Computed values

Crystal; Space group; Functional; Unit cell volume [Å³]; Number of formula units Z; Volume per atom [Å³]
spinel magnesium gallate; Fd-3m; GFN1-xTB (tight binding); 617.5; 8; 11.03